{"formula": "tetragonal intermetallic TiRh2In", "sg": "No. 123", "xc": "HSEsol", "remark": "doubtful: the cell is unstable against strain in DFT", "elastic constant C11 [GPa]": 223.8, "elastic constant C12 [GPa]": 253.9, "elastic constant C13 [GPa]": 156.5, "elastic constant C33 [GPa]": 291.8, "elastic constant C44 [GPa]": 80.28}
{"formula": "tetragonal intermetallic Mn2Ir4TlAl", "sg": "No. 123", "xc": "DFT-PBEsol", "remark": "not the ground state", "elastic constant C11 [GPa]": 338.3, "elastic constant C12 [GPa]": 136.0, "elastic constant C13 [GPa]": 187.9, "elastic constant C33 [GPa]": 323.8, "elastic constant C44 [GPa]": 100.2, "Poisson's ratio (Hill average)": 0.312}
{"formula": "AgCu2Al3", "sg": "P-3m1", "xc": "PET-MAD-S 1.6 (machine-learned potential)", "elastic constant C11 [GPa]": 160.4, "elastic constant C12 [GPa]": 101.0, "elastic constant C13 [GPa]": 80.17, "elastic constant C33 [GPa]": 157.5, "elastic constant C44 [GPa]": 5.36}
{"formula": "tetragonal intermetallic Ti5WIr4", "sg": "No. 123", "xc": "MACE-MPA-0 (machine-learned potential)", "elastic constant C11 [GPa]": 190.8, "elastic constant C12 [GPa]": 210.0, "elastic constant C13 [GPa]": 174.4, "elastic constant C33 [GPa]": 316.1, "elastic constant C44 [GPa]": 75.42}